Computed values

* W<sub>2</sub>Ti<sub>4</sub>Si<sub>3</sub>C<sub>3</sub> (space group #15): r2SCAN n(C 2p) per atom summed over filled states 3.3, E<sub>F</sub>-referenced center of mass of the occupied C 2p partial DOS -4.68 eV
* LaSn2Sb2 (space group Cmcm): r2SCAN+rVV10 n(Sn 5p) per atom summed over filled states 2.3, n(Sb 5s) per atom summed over filled states 1.6, E<sub>F</sub>-referenced center of mass of the occupied Sb 5s partial DOS -9.08 eV, n(Sb 5p) per atom summed over filled states 3.4, E<sub>F</sub>-referenced center of mass of the occupied Sb 5p partial DOS -2.42 eV
* Fe<sub>2</sub>Ca<sub>3</sub>Ge<sub>3</sub>O<sub>12</sub> (space group #230): r2SCAN+U n(Fe 3d) per atom summed over filled states 5.6, occupied Fe 3d band center relative to the valence band maximum -5.47 eV, n(Ge 4s) per atom summed over filled states 0.5, occupied Ge 4s band center relative to the valence band maximum -7.05 eV, n(Ge 4p) per atom summed over filled states 1.0, occupied Ge 4p band center relative to the valence band maximum -3.96 eV
* Pd5Se (space group Cmmm): r2SCAN n(Pd 4d) per atom summed over filled states 9.3, E<sub>F</sub>-referenced center of mass of the occupied Pd 4d partial DOS -2.56 eV, n(Se 4p) per atom summed over filled states 4.1, E<sub>F</sub>-referenced center of mass of the occupied Se 4p partial DOS -5.36 eV
* HfZrTiNi4As4 (space group Pm): r2SCAN n(Hf 5d) per atom summed over filled states 3.2, E<sub>F</sub>-referenced center of mass of the occupied Hf 5d partial DOS -3.37 eV, n(Zr 4d) per atom summed over filled states 3.2, E<sub>F</sub>-referenced center of mass of the occupied Zr 4d partial DOS -3.16 eV, n(Ti 3d) per atom summed over filled states 3.0, E<sub>F</sub>-referenced center of mass of the occupied Ti 3d partial DOS -2.29 eV
* AuRbH<sub>2</sub>F<sub>8</sub> (space group #12): r2SCAN+rVV10 n(F 2p) per atom summed over filled states 5.5, occupied F 2p band center relative to the valence band maximum -2.25 eV
* spinel zinc cobaltite: r2SCAN+U n(Zn 3d) per atom summed over filled states 9.9, occupied Zn 3d band center relative to the valence band maximum -4.64 eV, n(Co 3d) per atom summed over filled states 7.2, occupied Co 3d band center relative to the valence band maximum -1.87 eV, n(O 2p) per atom summed over filled states 5.1, occupied O 2p band center relative to the valence band maximum -3.54 eV
* NaAgGaF6 (space group P42nm): r2SCAN n(F 2p) per atom summed over filled states 5.6, occupied F 2p band center relative to the valence band maximum -2.91 eV
* OsLa<sub>3</sub> (space group #62): r2SCAN n(La 5d) per atom summed over filled states 2.2, E<sub>F</sub>-referenced center of mass of the occupied La 5d partial DOS -1.61 eV, n(La 4f) per atom summed over filled states 0.2, E<sub>F</sub>-referenced center of mass of the occupied La 4f partial DOS -1.59 eV, n(Os 5d) per atom summed over filled states 7.0, E<sub>F</sub>-referenced center of mass of the occupied Os 5d partial DOS -2.11 eV
* SnTi<sub>4</sub>SiC<sub>2</sub> (space group #187): r2SCAN n(Ti 3d) per atom summed over filled states 2.9, E<sub>F</sub>-referenced center of mass of the occupied Ti 3d partial DOS -2.64 eV, n(Sn 5s) per atom summed over filled states 1.4, E<sub>F</sub>-referenced center of mass of the occupied Sn 5s partial DOS -7.90 eV, n(Sn 5p) per atom summed over filled states 2.9, n(Si 3p) per atom summed over filled states 2.9
* C<sub>16</sub>H<sub>22</sub>ORu (space group #2): r2SCAN+rVV10 n(Ru 4d) per atom summed over filled states 6.8, occupied Ru 4d band center relative to the valence band maximum -1.65 eV, n(H 1s) per atom summed over filled states 0.7, occupied H 1s band center relative to the valence band maximum -5.54 eV, n(C 2p) per atom summed over filled states 2.9, occupied C 2p band center relative to the valence band maximum -5.00 eV
* CoTl<sub>2</sub>F<sub>4</sub> (space group #12): r2SCAN+U n(F 2p) per atom summed over filled states 5.7, occupied F 2p band center relative to the valence band maximum -3.62 eV
* Cu<sub>2</sub>RhSr<sub>2</sub> (space group #71): r2SCAN n(Rh 4d) per atom summed over filled states 8.9, E<sub>F</sub>-referenced center of mass of the occupied Rh 4d partial DOS -1.76 eV, n(Cu 3d) per atom summed over filled states 9.8, E<sub>F</sub>-referenced center of mass of the occupied Cu 3d partial DOS -2.94 eV
* Sc4SnBiN (space group Cmcm): r2SCAN n(Bi 6s) per atom summed over filled states 1.6, E<sub>F</sub>-referenced center of mass of the occupied Bi 6s partial DOS -11.86 eV, n(Bi 6p) per atom summed over filled states 3.9, E<sub>F</sub>-referenced center of mass of the occupied Bi 6p partial DOS -3.36 eV, n(N 2p) per atom summed over filled states 4.2, E<sub>F</sub>-referenced center of mass of the occupied N 2p partial DOS -4.62 eV
* ZnInON (space group Pmc21): r2SCAN n(Zn 3d) per atom summed over filled states 10, occupied Zn 3d band center relative to the valence band maximum -5.07 eV, n(In 5s) per atom summed over filled states 0.7, occupied In 5s band center relative to the valence band maximum -5.47 eV, n(In 5p) per atom summed over filled states 0.9, occupied In 5p band center relative to the valence band maximum -3.42 eV
* ZrSrGe<sub>2</sub>O<sub>7</sub> (space group #5): r2SCAN n(Zr 4d) per atom summed over filled states 1.7, occupied Zr 4d band center relative to the valence band maximum -2.84 eV, n(Ge 4s) per atom summed over filled states 0.5, occupied Ge 4s band center relative to the valence band maximum -6.79 eV, n(Ge 4p) per atom summed over filled states 1.0, occupied Ge 4p band center relative to the valence band maximum -3.70 eV